When PtRu (P4/mmm) is calculated with HSE (remark: without LO-TO splitting), the highest phonon wavenumber at q = 0 (without LO–TO splitting) is 209 cm^-1. We ran r²SCAN on BiO6TaZr (P-31c) (remark: without LO-TO splitting) and found that its highest phonon wavenumber at q = 0 (without LO–TO splitting) is 729 cm^-1. We ran LDA on ordered Ba0.5Ca0.5As (P-6m2) (+2% axial strain in the [1-100] direction) (remark: without LO-TO splitting) and found that its highest phonon wavenumber at q = 0 (without LO–TO splitting) is 228 cm^-1. When Mo2Se6W (P-6m2) is calculated with r2SCAN+rVV10 (remark: without LO-TO splitting), the highest phonon wavenumber at q = 0 (without LO–TO splitting) is 355 cm^-1.